Computed values

Within MACE-MPA-0 (machine-learned potential), Cu3Ti2 (space group P4/nmm) is found to have a unit-cell volume (10 atoms) of 138.7 Å³.
NiSn3Sr (space group I4mm) was studied in DFT-PBEsol, where its unit-cell volume equals 239.5 Å³ and its number of atoms in the cell equals 10.
4Hb-Se2Ta was studied in PBE+D3(BJ), where its unit-cell volume (12 atoms) equals 250.7 Å³ and its volume per atom equals 20.89 Å³.
Within r²SCAN+rVV10+SOC, AuInY2 (space group P4/mmm) is found to have a unit-cell volume (Z = 1) of 97.74 Å³.
Within DFT (LDA), Cl6CsP (space group F-43m) is found to have a unit-cell volume (Z = 4) of 842.5 Å³.
Within PET-MAD-S 1.6+D3(BJ) (machine-learned potential), C7F5N (space group Pc) is found to have a unit-cell volume (26 atoms) of 338.2 Å³.
SnSiO4 (space group Cmmm) was studied in SevenNet-l3i5 (machine-learned potential), where its unit-cell volume equals 121.8 Å³ and its number of formula units Z equals 2.
AuBe5-type Ni5Zr (space group F-43m) was studied in DFT (r2SCAN), where its unit-cell volume (24 atoms) equals 293.5 Å³.
AlIn3Te4 (space group Pm-3m) was studied in DFT (LDA), where its unit-cell volume equals 219.1 Å³, its number of formula units Z equals 1 and its volume per atom equals 27.39 Å³.
Within PBE+U, Mn2O8Se3 (space group C2/c) is found to have a unit-cell volume of 866.3 Å³ and a number of formula units Z of 4.
HfN2Zr (space group P-6m2) was studied in PET-OMAD-S (machine-learned potential), where its unit-cell volume equals 46.13 Å³ and its number of formula units Z equals 1.
Within DFT-PBEsol, CrPd2 (space group Fmmm) is found to have a unit-cell volume (12 atoms) of 165.7 Å³.